Computed values

crystal & space group & theory & result \\
\hline
Li2SrPbBi2 & P-3m1 & r2SCAN+D3(BJ) & volume of the conventional unit cell 165.1 Å³; number of atoms in the cell 6 \\
Al₇RhRu₈O₃₂ (aluminum rhodium ruthenium oxide) & P1̄ & DFT-r2SCAN & volume of the conventional unit cell 474.2 Å³; number of formula units Z 1; volume per atom 9.880 Å³ \\
BiSbSeTe₂ & P2₁/m & PET-OMAD-S+D3(BJ) (machine-learned potential) & volume of the conventional unit cell 289.2 Å³; number of atoms in the cell 10; volume per atom 28.92 Å³ \\
Cd2AsBr & P3m1 & PBE+D3(BJ) & volume of the conventional unit cell (12 atoms) 371.2 Å³ \\
ZrCoGa & Imma & DFT-r2SCAN & volume of the conventional unit cell (Z = 4) 185.6 Å³ \\
AlGa5N6 & P-6m2 & DFT (LDA) & volume of the conventional unit cell 154.0 Å³; number of formula units Z 1; volume per atom 12.83 Å³ \\
L12 Fe₃Ga & - & DFT-HSE06 & volume of the conventional unit cell (4 atoms) 50.84 Å³; volume per atom 12.71 Å³ \\
Ti₆C₂O & P4₂/mnm & DFT-r2SCAN & volume of the conventional unit cell 229.7 Å³; number of formula units Z 2 \\
BaCu2Al & P63/mmc & DFT-PBEsol & volume of the conventional unit cell 177.8 Å³; number of formula units Z 2 \\
Ti5Cu3 & P4/mmm & HISS & volume of the conventional unit cell 119.9 Å³; number of atoms in the cell 8 \\
Ti-Au compound TiAu₄ & I4/m & r2SCAN-L & volume of the conventional unit cell (Z = 2) 173.7 Å³ \\
Ca-Pt-Zn compound Ca₃Pt₃Zn & Cmcm & DFT-r2SCAN & volume of the conventional unit cell (Z = 4) 607.0 Å³ \\
Os₄SiGe₃ & R3 & DFT-HSE06 & volume of the conventional unit cell (hexagonal axes) 343.1 Å³; number of formula units Z 3; volume per atom 14.30 Å³ \\
CuHgSI & Pna2₁ & DFT-r2SCAN & volume of the conventional unit cell 424.4 Å³; number of formula units Z 4 \\
InAlPAs & R3m & GFN1-xTB (tight binding) & volume of the conventional unit cell (hexagonal axes) 283.0 Å³; number of formula units Z 3; volume per atom 23.58 Å³ \\
SrPdAuGe₂ (strontium palladium gold germanide) & F222 & DFT-PBEsol & volume of the conventional unit cell (Z = 4) 403.0 Å³ \\
NaGaGeO₄ & I4̄ & DFT-r2SCAN & volume of the conventional unit cell (Z = 2) 201.3 Å³ \\
PrGaTe₂ (praseodymium gallium telluride) & P2₁/m & r2SCAN+rVV10 & volume of the conventional unit cell 229.3 Å³; number of atoms in the cell 8 \\
Pb₅S₄Se & I4̄m2 & DFT-PBEsol & volume of the conventional unit cell (20 atoms) 713.0 Å³ \\
Ir-Zn-Al compound Ir₂ZnAl & Fm3̄m & DFT-r2SCAN & volume of the conventional unit cell 215.1 Å³; number of formula units Z 4 \\
TiMoTaC₃ (titanium molybdenum tantalum carbide) & C2 & DFT-r2SCAN & volume of the conventional unit cell 126.6 Å³; number of formula units Z 2; volume per atom 10.55 Å³ \\
LaAu2GeSi & I4mm & DFT-PBEsol & volume of the conventional unit cell 197.0 Å³; number of formula units Z 2; volume per atom 19.70 Å³ \\
Mg₃NiC₄ (magnesium nickel carbide) & Immm & PET-OMat-S (machine-learned potential) & volume of the conventional unit cell (16 atoms) 172.4 Å³; volume per atom 10.78 Å³ \\
TlNbO3 & P4mm & DFT-r2SCAN & volume of the conventional unit cell (Z = 1) 80.50 Å³; volume per atom 16.10 Å³ \\
SiO2 & P6222 & MACE-MPA-0 (machine-learned potential) & volume of the conventional unit cell 125.9 Å³; number of atoms in the cell 9 \\
Ti-Ta-Mo-Ir compound TiTaMoIr & F4̄3m & DFT-PBEsol & volume of the conventional unit cell (Z = 4) 246.2 Å³ \\
15R-ZnS & R3m & PET-OMat-S+D3(BJ) (machine-learned potential) & volume of the conventional unit cell (hexagonal axes) 584.3 Å³; number of formula units Z 15 \\
Sc₄TaP₅ (scandium tantalum phosphide) & Immm & vdW-DF2 & volume of the conventional unit cell 383.0 Å³; number of formula units Z 2; volume per atom 19.15 Å³ \\
ZrTiNb₂Ge₂ (zirconium titanium niobium germanide) & Fmm2 & DFT-PBEsol & volume of the conventional unit cell 418.0 Å³; number of formula units Z 4 \\
ZrP₂O₆F₂ & P3̄m1 & HSE06+D3 & volume of the conventional unit cell 154.3 Å³; number of formula units Z 1 \\
CuZn3 & I4/mmm & PET-OMAD-S (machine-learned potential) & volume of the conventional unit cell (8 atoms) 103.6 Å³; volume per atom 12.95 Å³ \\
PbSiF6 & R3 & DFT-PBE & volume of the conventional unit cell (hexagonal axes) 380.4 Å³; number of formula units Z 3; volume per atom 15.85 Å³ \\